Simulation summary

With r2SCAN, we obtain for Ni2CoLa (#160) a net magnetization of 0.34 T and a spin polarization ratio at the Fermi level of 0.0 %.

With r2SCAN, we obtain for a (1 0 0)-oriented ScAsTe surface (#129) (5.8-Å-thick slab) a surface formation energy of 1.0 J/m^2.